DFT results

Formula & Space group & System & Theory & Remark & Defect formation energy E^f for a mid-gap Fermi level [eV] \\
\hline
HgZn2Te3 & Cc & interstitial Te, in the growth that favours it most & r2SCAN+rVV10 with HSE06 band edges & - & 2.43 \\
cristobalite-type BAsO4 & I-4 & As vacancy, in the growth that favours it most & r2SCAN with HSE06 band edges & further charges may be stable & 7.36 \\
Hg$_{2}$GeSiAs$_{4}$ & I$\bar{4}$ & Ge on the Si site (GeSi), defect formation energy minimized over growth conditions & r2SCAN+rVV10 with HSE06 band edges & - & 0.07 \\
K3NaTh2O6 & C2/c & Na vacancy, in the growth that favours it most & r2SCAN with HSE06 band edges & further charges may be stable & 0.76 \\
TiBa$_{2}$O$_{4}$ & P2$_{1}$/c & Ba-site vacancy (VBa), site 4e, (x, y, z) = (0.31, 0.16, 0.07), μ limit with the lowest defect E$_{form}$ & r2SCAN with HSE06 band edges & further charges may be stable & 0.23 \\
rock-salt SrS & Fm$\bar{3}$m & F dopant on a S site (FS), defect formation energy minimized over growth conditions & r2SCAN+rVV10 with HSE06 band edges & - & -0.42 \\
AgInGeTe4 & I-4 & Sn on In's site, in the growth that favours it most & r2SCAN+rVV10 with HSE06 band edges & - & 0.43 \\
MoSr$_{3}$O$_{6}$ & P2$_{1}$/c & Pm dopant on a Sr site (PmSr), 2a site at x = 0, y = 0, z = 0, growth conditions giving the lowest defect formation energy & r2SCAN with HSE06 band edges & further charges may be stable & -1.30 \\